DFT results

BaSn2Te4 [I422]; r2SCAN+rVV10; width of the energy range where the principal components of Re ε differ in sign 0.00 eV; mean ε2 over 800–2500 nm (interband only, no Drude term) 6.0
CsNa2Cu3As2 [R-3m]; r²SCAN; E_hull 0.0 meV atom⁻¹; E_coh per atom 2.92 eV atom⁻¹; ρ_calc 4.46 g/cc
TiW2CN2 [P3m1]; PBEsol; V/N 10.0 Å³/atom
Ba4AsPCl2 [P2/m]; r2SCAN+rVV10; average electron effective mass 0.47 m_0
Yb2O2S [P-3m1]; r²SCAN; average phonon frequency ⟨ω⟩ 265 cm-1; TD derived from the average phonon frequency 508 K; widest phononic band gap 50 cm-1; zero-point energy (ZPE) 49.2 meV atom⁻¹; specific heat at constant volume at 298 K 0.259 kJ/(kg K)
CoSb3 [Im-3]; rVV10; elastic modulus C33 167 GPa; elastic modulus C44 45.7 GPa; elastic modulus C66 45.7 GPa
SrAgAu2In [I-4m2]; r²SCAN; main component Vzz of the EFG tensor at In -5.58 ×10²¹ V/m²; quadrupole asymmetry parameter for indium 0.00; In quadrupolar coupling constant CQ (absolute value) 104 MHz; highest-frequency In NQR line 17.4 MHz
film of Ag (001) on C40-structured TaSi2 (10−11); r2SCAN+rVV10; W_sep 2.21 J/m²; work of adhesion (capped at twice the metal surface energy) 2.21 J/m²; Young contact angle θY 45 deg; interfacial separation 1.64 angstrom
La4Y3ScTe8 [R-3m]; r2SCAN+rVV10; tellurium 5s occupation number per atom 1.6; centroid of the occupied Te 5s PDOS (EF = 0) -12.59 eV; tellurium 5p occupation number per atom 4.4; centroid of the occupied Te 5p PDOS (EF = 0) -4.32 eV
ordered Mg0.5Zn0.5Pt [P4/mmm]; r²SCAN; mean atoms-in-molecules (AIM) charge on Mg 1.64 e; mean atoms-in-molecules (AIM) charge on Pt -1.08 e; mean atoms-in-molecules (AIM) charge on Zn 0.52 e
Hg2CdSe3 [Cc], Mg interstitial defect; r2SCAN+rVV10; relaxation volume Ω_rel of an interstitial magnesium atom 35.7 Å³; net spin moment change of the simulation cell after inserting one magnesium atom 0.00 μB
K3Pr2HoO6 [C2/m]; r²SCAN (remark: 4f levels left out); E_hull 10 meV atom⁻¹; ρ_calc 5.26 g/cc
4H-SiC, P atom occupying a Si lattice site paired with a Ti atom occupying a Si lattice site; HSE06 (remark: shallow levels aren't counted); maximum stable charge 1 e; minimum stable charge 0 e
VNbS2Se2 [P-3m1]; r²SCAN; DOS near EF (about ±0.2 eV) 0.539 states/eV per atom; spin polarisation in the vicinity of the Fermi level 37.51 %; maximum site-projected spin moment 1.280 μB
Pd3TiO5 [P2/m]; HSE06; theoretical direct band gap 1.02 eV; theoretical E_gap with SO coupling 1.01 eV; ρ_calc 7.09 g/cc; formation energy with respect to competing phases 45 meV atom⁻¹
BaFe3(CO3)4 [R3]; r2SCAN+U; E_hull 46 meV atom⁻¹; ρ_calc 3.99 g/cc
CaSe2O5 [C2/c]; HSE06; theoretical bandgap energy 4.93 eV
Gd2RuOsP2O2 [P-4m2]; r²SCAN; theoretical bandgap energy 0.00 eV
Cs2CdP2O7 [Pnma]; HSE06; theoretical direct band gap 5.32 eV; theoretical E_gap with SO coupling 5.32 eV
SrAg2NiF6 [P21/c], (010) facet, terminated by F over F and AgF; r2SCAN+U; specific surface energy 0.55 J/m²
CrTaF6 [I4/mmm], (112) surface, ending in half a plane of F over F; r²SCAN; local magnetic moment of the topmost Cr atoms 3.51 μB; local magnetic moment of the topmost Ta atoms 0.03 μB
PbHg2S2I2 [P4/mbm]; r2SCAN shifted to the HSE06 gap + SOC; refractive index in the long-wavelength limit 2.74; high-frequency dielectric constant 7.53; refractive index at 589 nm 3.15; Δn (long-wavelength limit) 0.054; 589 nm birefringence 0.048; E_onset (direct absorption, α = 1/μm) 2.23 eV
SrMgCoF6 [P-31c]; r2SCAN+U and HSE06; high-frequency dielectric constant 2.03; ε_ionic 4.16; refractive index 1.43; birefringence 0.014; sub-gap reflectivity R 0.031; αe 7.70 Å³ per formula unit
MnSn2Te4 [C2/m]; r2SCAN+rVV10; second-order elastic constant C46 6.6 GPa
LuGa3(NO2)4(NO3)16 [I-4], (110) facet; r2SCAN+rVV10; specific surface energy 0.18 J/m²
AgGaGeO4 [I-4]; r2SCAN shifted to the HSE06 gap; E_onset (direct absorption, α = 1/μm) 3.49 eV; theoretical energy difference ΔE (absorption onset minus band gap) 0.58 eV; E_onset (direct absorption, α = 10/μm) 5.26 eV; direct optical absorption coefficient α at λ = 589 nm 0.00 per μm; ideal solar cell efficiency for a 0.5 μm thick absorber with direct absorption only 1.2 %
Y4MgAg5 [P4/mmm]; r²SCAN; G 28.0 GPa; Young modulus 74.0 GPa; Poisson's ratio 0.32; ρ_calc 6.70 g/cc; bulk modulus B 70.1 GPa; elastic anisotropy index Aᵁ 0.21
Si7C [P-4m2], (001) biaxial strain, ε = +0.5%; r²SCAN (remark: doubtful: the average over energy may be far from the value at the Fermi level itself, and can even change the other way); DOS near EF (about ±0.2 eV) 0.024 states/eV per atom
Ba4IrGa [C2/c]; r²SCAN; main component Vzz of the EFG tensor at Ga 3.69 ×10²¹ V/m²; Ga quadrupolar coupling constant CQ (absolute value) 15.3 MHz; highest-frequency Ga NQR line 7.63 MHz
marcasite-type OsAs2, for T = 300 K; r²SCAN; lattice thermal conductivity 29 W m-1 K-1; κ_lat without phonon-isotope scattering 30 W m-1 K-1; phonon thermal conductivity for a grain size of 100 nm 16 W m-1 K-1; lattice component of thermal diffusivity 13 mm²/s; ρc_v 2.24 MJ/(m³ K); specific-heat-weighted anharmonic phonon linewidth in percent of frequency 0.34
Au10Ga2Bi [P-1]; r²SCAN; main component Vzz of the EFG tensor at Bi -22.4 ×10²¹ V/m²; quadrupole asymmetry parameter for bismuth 0.59; Bi quadrupolar coupling constant CQ (absolute value) 228 MHz; highest-frequency Bi NQR line 36.9 MHz
FeSb(PO4)2 [P21/m]; HSE06; theoretical bandgap energy 2.92 eV